Computed values

Crystal  Space group  Case  Functional  Result
NiMnO(BO3)  Pc  -  r2SCAN+U  hull distance 8 meV/atom; mass density 4.68 g/cm^3
Ca2AuZnSn2  P-6m2, no. 187  -  DFT (r2SCAN)  Au 5d PDOS per atom integrated over occupied states 9.7; occupied Au 5d band center relative to the Fermi level -4.75 eV; Zn 3d PDOS per atom integrated over occupied states 10; occupied Zn 3d band center relative to the Fermi level -7.53 eV; Sn 5s PDOS per atom integrated over occupied states 1.7; occupied Sn 5s band center relative to the Fermi level -7.48 eV
Ba3Pt2Zn2As4  P-3m1, no. 164  -  r2SCAN+rVV10  ratio of absorption cross-section to particle volume for a small sphere suspended in water at wavelengths of 400 to 700 nm 15 μm²/μm³; ratio of absorption cross-section to particle volume for a small sphere suspended in water at wavelengths of 700 to 1350 nm 5.7 μm²/μm³
RbLiMoO4  P31c  -  DFT (r2SCAN)  atomic volume 17.9 Å³ per atom
Sr3PtAu2  Cmmm  -  DFT (r2SCAN)  Drude plasma frequency 4.89 eV; square root of the mean-square Fermi velocity 6.60 ×10⁵ m/s; ρ0λ product 14.6 ×10⁻¹⁶ Ω m²; lowest Drude plasma frequency 4.71 eV; largest principal value of ωp 5.12 eV; ρλ product along the best axis 13.5 ×10⁻¹⁶ Ω m²
MgZr3Ti2  P4/mmm, no. 123  -  DFT (PBEsol)  formation enthalpy 0.02 eV/atom
CaCuSF  P4/nmm, no. 129  conduction-band electrons  HSE06+SOC  Seebeck coefficient α for a doping density of 1e+18/cm³ at 600 K -457 μV/K; Seebeck coefficient α for a doping density of 1e+19/cm³ at 600 K -264 μV/K; Seebeck coefficient α for a doping density of 1e+20/cm³ at 600 K -101 μV/K
AgSeO4  C2/c  -  DFT (r2SCAN)  density of states effective mass for electrons 6.1 m0; conduction band effective density of states Nc at 300 K 3.8e+20 cm^-3; splitting between the lowest CB and the next like-spin CB 0.04 eV; spin splitting between the conduction band edges 2.08 eV; hole effective mass mp* 2.4 m0; hole density-of-states effective mass 1.5 m0